{"formula": "NaCd2Zn2P3", "sg": "R-3m", "xc": "DFT-r2SCAN", "CV at 50 K [J/(mol K)]": 68.0, "CV at 100 K [J/(mol K)]": 126.4, "CV at 200 K [J/(mol K)]": 172.0, "CV at 298 K [J/(mol K)]": 185.6, "CV at 600 K [J/(mol K)]": 196.0, "CV at 1000 K [J/(mol K)]": 198.4}
{"formula": "BaRuCl6", "sg": "C2/c", "xc": "r2SCAN+rVV10", "CV at 50 K [J/(mol K)]": 64.8, "CV at 100 K [J/(mol K)]": 124.0, "CV at 200 K [J/(mol K)]": 171.2, "CV at 298 K [J/(mol K)]": 185.6, "CV at 600 K [J/(mol K)]": 196.0, "CV at 1000 K [J/(mol K)]": 198.4}
{"formula": "monoclinic Ag3GeSe2S2", "sg": "C2, monoclinic", "xc": "DFT-r2SCAN", "CV at 50 K [J/(mol K)]": 84.0, "CV at 100 K [J/(mol K)]": 136.8, "CV at 200 K [J/(mol K)]": 176.8, "CV at 298 K [J/(mol K)]": 188.8, "CV at 600 K [J/(mol K)]": 196.8, "CV at 1000 K [J/(mol K)]": 198.4}
{"formula": "tetragonal W5Si3", "xc": "DFT-r2SCAN", "CV at 50 K [J/(mol K)]": 46.4, "CV at 100 K [J/(mol K)]": 105.6, "CV at 200 K [J/(mol K)]": 158.4, "CV at 298 K [J/(mol K)]": 177.6, "CV at 600 K [J/(mol K)]": 193.6, "CV at 1000 K [J/(mol K)]": 197.6, "experiment": "heat capacity 181.38 J/(mol K) (298.15 K)"}
{"formula": "monoclinic Mg3(AsO4)2", "sg": "P2_1/c, monoclinic", "xc": "DFT-r2SCAN", "CV at 50 K [J/(mol K)]": 27, "CV at 100 K [J/(mol K)]": 84, "CV at 200 K [J/(mol K)]": 177, "CV at 298 K [J/(mol K)]": 229, "CV at 600 K [J/(mol K)]": 291, "CV at 1000 K [J/(mol K)]": 311, "experiment": "Mg3(AsO4)2 (phase not stated): heat capacity 236.31 J/(mol K) (single crystal, 298.15 K)"}
{"formula": "Cs2Ba2(CO3)3", "sg": "I213", "xc": "DFT-r2SCAN", "CV at 50 K [J/(mol K)]": 110, "CV at 100 K [J/(mol K)]": 190, "CV at 200 K [J/(mol K)]": 243, "CV at 298 K [J/(mol K)]": 275, "CV at 600 K [J/(mol K)]": 339, "CV at 1000 K [J/(mol K)]": 373}
{"formula": "rhombohedral Fe3B7O13Cl", "sg": "R3c, rhombohedral", "xc": "r2SCAN+U", "CV at 50 K [J/(mol K)]": 31, "CV at 100 K [J/(mol K)]": 103, "CV at 200 K [J/(mol K)]": 228, "CV at 298 K [J/(mol K)]": 326, "CV at 600 K [J/(mol K)]": 487, "CV at 1000 K [J/(mol K)]": 552}
{"formula": "BaW2O6", "sg": "C2/m", "xc": "r2SCAN+U", "CV at 50 K [J/(mol K)]": 43.2, "CV at 100 K [J/(mol K)]": 83.7, "CV at 200 K [J/(mol K)]": 138.6, "CV at 298 K [J/(mol K)]": 171.9, "CV at 600 K [J/(mol K)]": 207.9, "CV at 1000 K [J/(mol K)]": 217.8}
{"formula": "Ba3Cu2O5", "sg": "Immm", "xc": "DFT-r2SCAN", "CV at 50 K [J/(mol K)]": 52, "CV at 100 K [J/(mol K)]": 123, "CV at 200 K [J/(mol K)]": 195, "CV at 298 K [J/(mol K)]": 221, "CV at 600 K [J/(mol K)]": 242, "CV at 1000 K [J/(mol K)]": 247}
{"formula": "beta1-K2UF6", "xc": "r2SCAN+U", "CV at 50 K [J/(mol K)]": 45.0, "CV at 100 K [J/(mol K)]": 111.6, "CV at 200 K [J/(mol K)]": 178.2, "CV at 298 K [J/(mol K)]": 200.7, "CV at 600 K [J/(mol K)]": 217.8, "CV at 1000 K [J/(mol K)]": 222.3}
{"formula": "monoclinic Ni2P5O15", "sg": "P2/c, monoclinic", "xc": "r2SCAN+U", "CV at 50 K [J/(mol K)]": 51, "CV at 100 K [J/(mol K)]": 141, "CV at 200 K [J/(mol K)]": 271, "CV at 298 K [J/(mol K)]": 350, "CV at 600 K [J/(mol K)]": 469, "CV at 1000 K [J/(mol K)]": 515}
{"formula": "rhombohedral K3Cu(CN)4", "sg": "R3c, rhombohedral", "xc": "DFT-r2SCAN", "CV at 50 K [J/(mol K)]": 80, "CV at 100 K [J/(mol K)]": 150, "CV at 200 K [J/(mol K)]": 217, "CV at 298 K [J/(mol K)]": 241, "CV at 600 K [J/(mol K)]": 264, "CV at 1000 K [J/(mol K)]": 280}